Cd on Ga's site next to Cd on Ga's site in zinc-blende GaP (F-43m) was studied in r2SCAN, where its ΔE relative to the closest pair (lowest found, q = -2, d = 5.45 Å) equals -0.16 eV. A nearest-neighbor Te_As–Te_As pair in cubic AlAs was studied in r2SCAN, where its ΔE relative to the closest pair (lowest found, q = +2, d = 5.68 Å) equals -0.09 eV. Within r2SCAN, a nearest-neighbor Ca_Hf–F_O pair in baddeleyite-type HfO2 is found to have a ΔE relative to the closest pair (lowest found, q = -1, d = 3.57 Å) of 0.57 eV, a ΔE relative to the closest pair (lowest found, q = -1, d = 3.73 Å) of 0.65 eV, a ΔE relative to the closest pair (lowest found, q = -1, d = 3.92 Å) of 0.61 eV, a ΔE relative to the closest pair (lowest found, q = -1, d = 4.28 Å) of 0.64 eV, a ΔE relative to the closest pair (lowest found, q = -1, d = 4.52 Å) of 0.62 eV and a ΔE relative to the closest pair (lowest found, q = -1, d = 4.77 Å) of 0.58 eV. Within r2SCAN, a nearest-neighbor Na_Mg–Sc_Mg pair in MgO (Fm-3m, no. 225) is found to have a ΔE relative to the closest pair (lowest found, q = 0, d = 4.21 Å) of 0.10 eV.